First-principles data

When Co2CsS3 (space group Cmcm) is calculated with r2SCAN, the total magnetic moment per atom is 0.0 μB per atom.
We ran r²SCAN+rVV10 on SnPm2I2 (space group R-3m) (remark: 4f moments left out) and found that its total magnetic moment per atom is 0.0 μB per atom.
We ran r2SCAN on Li2ReRu2Rh3 (space group P3m1) (remark: the magnetic order is undecided) and found that its total magnetic moment per atom is 0.1 μB per atom.
We ran r²SCAN+U on VFeO3 (space group Cmcm) and found that its total magnetic moment per atom is 1.0 μB per atom. As measured, VFeO3 (phase not stated) has a saturation moment per atom of 0.03 μB (4.2 K, at 11 kG, weak net moment, vibrating coil magnetometer).
When CrFeTeO6 (space group P4_2nm) is calculated with r²SCAN+U, the total magnetic moment per atom is 0.2 μB per atom.
When InGa2Se3 (space group C2/m) is calculated with r²SCAN+rVV10, the total magnetic moment per atom is 0.0 μB per atom.
We ran rev-vdW-DF2 on TeCl6 (space group R-3) and found that its total magnetic moment per atom is 0.0 μB per atom.
When RbYO2 (space group P63/mmc) is calculated with PBE, the total magnetic moment per atom is 0.0 μB per atom.
When Sn2CrLiSe6 (space group P-31m) is calculated with r²SCAN+rVV10, the total magnetic moment per atom is 0.0 μB per atom.
We ran r2SCAN on scheelite-type rubidium pertechnetate (space group I4_1/a) and found that its total magnetic moment per atom is 0.0 μB per atom.
When Zr2Co (space group I4/mcm) is calculated with PBEsol, the total magnetic moment per atom is 0.0 μB per atom.
When AgAcO2 (space group P6_3/mmc) is calculated with r2SCAN, the total magnetic moment per atom is 0.0 μB per atom.
We ran r2SCAN on Be4CdTe5 (space group I-4) and found that its total magnetic moment per atom is 0.0 μB per atom.
When MgAg2F4 (space group Pbam) is calculated with PBE, the total magnetic moment per atom is 0.0 μB per atom.
When TiCo4BaO7 (space group F-43m) is calculated with r²SCAN+U, the total magnetic moment per atom is 0.0 μB per atom.
We ran r²SCAN+rVV10 on RbCaSb (space group P-6m2) and found that its total magnetic moment per atom is 0.0 μB per atom.